Calculated properties

compound & symmetry & functional & result \\
\hline
KBr3 & Pnnm & r²SCAN+rVV10 & unit cell volume 289.8 Å³; number of formula units Z 2 \\
SrNiAu2 & R3m & PBEsol & unit cell volume (hexagonal axes) 261.2 Å³; number of atoms in the cell 12 \\
hexagonal P4O10 & - & r²SCAN0 & unit cell volume (hexagonal axes, Z = 6) 1425 Å³ \\
lithium nickel silicide (Li6NiSi2) & P3m1 & r²SCAN & unit cell volume (Z = 1) 117.6 Å³; volume per atom 13.07 Å³ \\
lithium calcium uranium sulfide (Li2Ca2US6) & C2/m & r²SCAN & unit cell volume 506.7 Å³; number of atoms in the cell 22; volume per atom 23.03 Å³ \\
La2Al3Ge & P-6m2 & PBEsol & unit cell volume 142.7 Å³; number of atoms in the cell 6 \\
holmium cesium selenide (HoCsSe2) & R-3m & r²SCAN & unit cell volume (hexagonal axes) 390.3 Å³; number of atoms in the cell 12 \\
NaScTiO4 & Pnma & r²SCAN & unit cell volume 311.4 Å³; number of atoms in the cell 28 \\